1. MgCuPCl (P4/mmm): DFT (PBE) cell volume (4 atoms) 71.07 Å³
2. Rb2PaW3O12 (R-3m): r2SCAN meta-GGA cell volume (hexagonal axes) 879.1 Å³, number of atoms in the cell 54, volume per atom 16.28 Å³
3. La2Be3N2 (Cmmm): r2SCAN meta-GGA volume of the unit cell 217.3 Å³, number of formula units Z 2
4. Fr2HgF2Cl2 (I4/mmm): r2SCAN meta-GGA volume of the conventional unit cell (Z = 2) 407.0 Å³, volume per atom 29.07 Å³
5. FeNiAu2 (P4mm): r2SCAN meta-GGA unit cell volume 58.28 Å³, number of atoms in the cell 4
6. Mg2Zr4Ti (Cmmm): r2SCAN meta-GGA unit cell volume 320.6 Å³, number of atoms in the cell 14
7. LiPdBi (I4mm): r2SCAN+rVV10 volume of the conventional unit cell (Z = 2) 110.0 Å³, volume per atom 18.33 Å³
8. β-gold monoselenide: r2SCAN+rVV10 cell volume V 187.4 Å³, number of atoms in the cell 8, volume per atom 23.43 Å³